1. CuAu-ordered GaAlN2: PET-OMat-S (machine-learned potential) cell volume V 44.76 Å³, number of formula units Z 1, volume per atom 11.19 Å³
2. rock-salt SnSe (Fm-3m): r²SCAN cell volume V 217.6 Å³, number of formula units Z 4, volume per atom 27.20 Å³
3. Lu3NiGa2In3 (P-62m, hexagonal): GGA-PBEsol cell volume V 179.6 Å³, number of atoms in the cell 9, volume per atom 19.96 Å³
4. SrBi2SnO6 (R32, rhombohedral): GGA-PBE cell volume V (hexagonal axes) 518.8 Å³, number of formula units Z 3
5. In6Se7 (P21/m, monoclinic): PET-OMAD-S (machine-learned potential) cell volume V 657.8 Å³, number of formula units Z 2
6. Cr4Co4Ga3 (I4/mmm, tetragonal): r²SCAN cell volume V (Z = 2) 263.6 Å³, volume per atom 11.98 Å³
7. KBi2 (Fd-3m): GGA-PBEsol (remark: doubtful: the k-mesh, or the interpolation on it, may be too coarse) cell volume V 831.9 Å³, number of atoms in the cell 24
8. TiPtCuAl (F-43m, cubic): EAM (force field) cell volume V (Z = 4) 241.4 Å³